DFT results

Within r2SCAN, Er6Zn23 (Fm-3m) is found to have a N(EF) of 0.30 per eV per atom.
Within r2SCAN, η-carbide Nb3Cr3C is found to have a N(EF) of 0.19 per eV per atom.
Sc2FeRu4RhB2 (#127) was studied in r2SCAN, where its N(EF) equals 0.67 per eV per atom.
Within r2SCAN+rVV10, Ti2VS6 (#2) is found to have a N(EF) of 0.12 per eV per atom.
Within r2SCAN, Tm2Fe12P7 (#174) is found to have a N(EF) of 0.52 per eV per atom.
Within r2SCAN+rVV10, BiSb (Pmma) is found to have a N(EF) of 0.090 per eV per atom.
TaNi12Ga3 (P4/mmm) was studied in r2SCAN, where its N(EF) equals 0.50 per eV per atom.
ScPt (#63) was studied in r2SCAN, where its N(EF) equals 0.71 per eV per atom.